DFT results

1. CaNiSi2 [Cmcm]: SOGGA density of states N(E) averaged over approximately E_F ± 0.4 eV 0.333 states/eV per atom
2. orthorhombic intermetallic MoRh2Co [Cmcm]: MACE-MPA-0 (machine-learned potential) B_0 277 GPa
3. Ca3Si8P14 [P21/c], P vacancy, site 4e at 0.16 0.55 0.87, in the growth that favours it most: r2SCAN with HSE06 band edges (remark: further charges may be stable) formation energy for E_F in the middle of the band gap 1.52 eV
4. hexagonal ordered Ba0.5Sr0.5Ga2 [P6/mmm]: r2SCAN E_form -0.59 eV/atom
5. K2NiF4-type dicalcium silicate: an estimate of Ce³⁺'s light (r2SCAN+U ΔSCF and a learned potential's force constants) estimated Stokes shift for trivalent cerium 0.56 eV, estimated PL linewidth of each Ce(III) doublet component at T = 300 K 306 meV
6. orthorhombic ordered ZrTaAl0.75Ga0.25 [Amm2]: PET-OMAD-S (machine-learned potential) B_0 128 GPa
7. Ag2Sc2HfS6 [P-31m]: HSE06+SOC undoped Seebeck coefficient at 900 K 157 μV/K
8. Ca2Nb2O7 [Cmc21]: r2SCAN static k value 35.6 [experiment: Ca2Nb2O7 (monoclinic, P21): static permittivity 45 (constant strain, 11 component)]